With B3LYP, we obtain for K2O2 (space group Cmce) an E_f of -1.17 eV/atom. In the lab, K2O2 (Cmce) shows a formation enthalpy of -494.1 kJ/mol (298.15 K). Calculations on Li2Pd2H3 (space group Cmmm) with PBEsol with the coupling to phonons yield a Sommerfeld coefficient of 3.29 mJ/(mol K²). Calculations on Ni3OF5 (space group Pmn21) with r2SCAN+U yield a m_e* along c of 24 m_e. Calculations on TiO(IO3)2 (space group Cmc21) with r2SCAN+rVV10 yield a hull distance of 8 meV atom⁻¹, an atomisation energy per atom of 3.99 eV/atom, a density of 4.66 g/cm³ and a formation enthalpy with spin-orbit coupling of -1.205 eV/atom. Calculations on amorphous Ti0.67Si0.13Y0.13Ta0.07O1.97 with DFT-r2SCAN (remark: a learned potential made the glass) yield a total dielectric constant (electronic + ionic) of 21.127. Calculations on NiGeO3(10-14) (space group R3c) with r2SCAN+U (remark: may be polar) yield a surface energy σ of 1.58 J/m^2. With r2SCAN+U, we obtain for AlMoO3 (space group P21/m) a B_0 of 126 GPa. Calculations on Sr3Sc2O5Te (space group P4/mmm) with DFT-r2SCAN (remark: has imaginary modes; without LO-TO splitting) yield a highest Γ-point phonon frequency of 749 cm^-1. With DFT-r2SCAN, we obtain for CeNi4B (space group P6/mmm) a principal EFG component V_zz at the B site of -0.48 ×10²¹ V/m², an EFG asymmetry (B) of 0.00, a B quadrupolar coupling constant C_Q (absolute value) of 0.468 MHz and a highest zero-field quadrupole resonance frequency of the B nuclei of 0.234 MHz. With optB86b-vdW, we obtain for CuTiSe2 (space group R3m) an E_f of -0.76 eV/atom. Calculations on MgAl2SiN4 (space group Pmn2_1) with DD-r2SCANH yield a DD-r2SCANH minimum direct gap minus fundamental gap of 0.13 eV. With r2SCAN+rVV10, we obtain for C3H10CdNO7P (space group Cc) a B_0 of 37 GPa. Calculations on PbTm2S4 (space group Pnma) with DFT-r2SCAN yield a shortest Tm–S distance of 2.65 Å and a shortest Pb–S distance of 3.01 Å. With optB88-vdW, we obtain for CuGePSe (space group R3m) a density of states within about 0.4 eV of the Fermi energy of 0.197 states/eV per atom. With DFT-r2SCAN, we obtain for ZnGa2GeN4 (space group Pmn2_1) (elements: metals) a lowest formation energy of an A_B + B_A antisite defect pair of 0.45 eV. Calculations on cobalt(II) hexafluorosilicate (space group R-3) with r2SCAN+U yield a linear pressure coefficient of E_g of -4.8 meV/GPa, a theoretical hydrostatic deformation potential of the gap (dE_g/dlnV) of 0.17 eV, a theoretical change in the smallest direct energy gap per unit volumetric strain of 0.19 eV, a log-log slope of magnetic moment versus volume of 0.00 and an incompressibility K of 34.4 GPa. With DFT-r2SCAN, we obtain for Ni2CuSi4 (space group R-3m) a nickel 3d density of states at the Fermi energy per eV per nickel atom of 0.19, a copper 3d density of states at the Fermi energy per eV per copper atom of 0.11 and a silicon 3p density of states at the Fermi energy per eV per silicon atom of 0.22. Calculations on holes in Sr2ScGaS5 (space group Cmc21) with r2SCAN+SOC yield a maximum PF/τ at 300 K of 7.0 ×10¹⁰ W/(m K² s), a maximum PF/τ at 600 K of 16 ×10¹⁰ W/(m K² s) and a maximum PF/τ at 900 K of 25 ×10¹⁰ W/(m K² s). Calculations on GaGeSe (space group R-3m) with r2SCAN and r2SCAN+rVV10 yield an electronic dielectric constant of 8.83, an ionic dielectric constant of 2.00, a refractive index (RI) of 2.97, a n_max − n_min of 0.305, a reflectance in the transparent region below the gap of 0.246 and an electronic polarizability of 12.5 Å³ per formula unit. With DFT-r2SCAN, we obtain for Sc8C2N3 (space group C2/m) a free-carrier plasma energy without interband screening of 2.23 eV, a minimum unscreened plasma energy over polarizations of 1.63 eV, a lowest bulk plasmon energy of 12.80 eV, an α_s (opaque sample) of 63 %, a T_vis of a 10 nm film of 40 % and a hyperbolic bandwidth of 0.00 eV. Calculations on Al incorporated on the Mg sublattice in magnesium chromate (space group Cmcm) with r2SCAN with HSE06 band edges (remark: further charges may be stable) yield a no-phonon line energy for hole trapping by the defect in charge state 0 of 2.62 eV, a lattice reorganization energy λ (h⁺ capture, initial q = 0) of 0.76 eV, an average vibrational quantum for hole capture by a center of charge 0 of 92 meV, a HR factor S, lower limit (h⁺ capture, charge state 0) of 8.2, a classical activation energy for non-radiative capture of a hole by the defect with charge 0 of 1.15 eV and an emission peak energy for radiative hole capture in charge state 0 of 1.87 eV. With r2SCAN+rVV10, we obtain for NaUZrSe4 (space group Imma) an E_f of -1.52 eV/atom. With r2SCAN+SOC, we obtain for Ag4TiSe4 (space group I-42m) (remark: The undoped crystal's own electrons and holes change the coefficient by 10 μV/K or more up to 10¹⁸ per cm³ at 900 K, and the second set's often at heavier doping and lower temperature too. Those values hang on the gap, and on giving electrons and holes the same relaxation time. r2SCAN usually makes a gap too narrow) an undoped a-axis Seebeck coefficient at 600 K of 356 μV/K, an undoped a-axis Seebeck coefficient at 900 K of 379 μV/K and a Seebeck coefficient S_c of the undoped material at 900 K of -52 μV/K. Calculations on Tc3P (space group I-42m) with r2SCAN+DMFT at 600 K with a fixed double counting yield a minimum of the magnetic-ion character at the VBM and at the CBM (DMFT, 0 if gapless or if the gap is set by a wide band) of 0.00 %. With r2SCAN+rVV10 with HSE06 band edges, we obtain for SrTiO3 (110) deposited on Cu2SnS3 (010) a valence-band edge of SrTiO3 above that of Cu2SnS3 of -2.58 eV and a conduction-band edge of SrTiO3 above that of Cu2SnS3 of 0.154 eV. With DFT-r2SCAN, we obtain for Hf3InCN (space group P-3m1) a shortest Hf–C distance of 2.22 Å, a shortest Hf–N distance of 2.26 Å and a shortest Hf–In distance of 3.07 Å. With DFT-r2SCAN, we obtain for Ir2O5 (space group C2/c) a C44 of 177 GPa, a C55 of 75.7 GPa, a C66 of 93.2 GPa, a C15 of 52.2 GPa, a C25 of -11.6 GPa and a C35 of 4.0 GPa. With r2SCAN+rVV10 with HSE06 band edges, we obtain for Zr on W's site in 2H-WS2 (space group P63/mmc) (in the growth that favours it most) (remark: further charges may be stable) a formation energy (E_F = E_g/2) of 1.14 eV. With DFT-r2SCAN, we obtain for silver aluminum oxide (space group P6_3/mmc) (+3% [0001] uniaxial strain, lateral dimensions fixed) a static ε_r of 10.5. With SevenNet-0 (machine-learned potential), we obtain for SrRuP (space group P4/nmm) (-1.6% biaxial strain in the (001) plane) (remark: without LO-TO splitting) a highest Γ-point phonon frequency of 353 cm^-1. Calculations on forsterite (Mg2SiO4) (space group Pnma) (at 300 K) with DFT-r2SCAN yield a lattice component of thermal conductivity (κ_l) of 11 W/(m·K), an isotopically pure κ_ph of 11 W/(m·K), a lattice thermal conductivity including grain-boundary scattering (100 nm grains) of 7.6 W/(m·K), a thermal diffusivity due to phonons of 4.1 mm²/s, an isochoric heat capacity per unit volume of 2.69 MJ/(m³ K) and an anharmonic phonon linewidth as a percentage of phonon frequency (weighted by heat capacity) of 1.2. Experiment gives it a thermal conductivity of 5.13 W/(m K) (forsterite, 295 K). With DFT-HSE06, we obtain for O incorporated on the As sublattice complexed with Zn incorporated on the Ga sublattice in zincblende gallium(III) arsenide (remark: the host may rearrange around O_As–Zn_Ga(-2); at or just beyond a band edge in HSE06) a transition level ε(0/2−) measured from the VBM of 1.39 eV and a transition level ε(0/2−) measured down from the CBM of -0.04 eV.